TaNb3Ir8 (space group P1)
functional: DFT (PBEsol)
unit-cell volume: 181.2 Å³
number of formula units Z: 1
volume per atom: 15.10 Å³

MgZn₂Te₃ (space group Imm2)
functional: PBE+D3
conventional cell volume: 362.2 Å³
number of atoms in the cell: 12

rocksalt VC
functional: DFT (PBEsol)
unit cell volume (8 atoms): 70.40 Å³

Cd₂Si₂AsP₃ (space group C2)
functional: PET-MAD-S 1.6 (machine-learned potential)
cell volume V: 350.0 Å³
number of formula units Z: 2
volume per atom: 21.88 Å³

LuTaN₂O (space group Ima2)
functional: DFT (r2SCAN)
volume of the unit cell: 243.6 Å³
number of atoms in the cell: 20

TiSe2 (space group P42/nmc)
functional: GFN1-xTB (tight binding)
remark: doubtful: it relaxed to a cell whose proportions differ from the given one's by over 8%
cell volume (Z = 2): 117.0 Å³
volume per atom: 19.50 Å³

RhPtZnSn (space group Pmmm)
functional: hybrid DFT (HSE06)
unit-cell volume (Z = 1): 62.02 Å³
volume per atom: 15.51 Å³

Pb₄SiGe (space group P4/mmm)
functional: DFT (PBE)
conventional cell volume: 184.0 Å³
number of formula units Z: 1
volume per atom: 30.67 Å³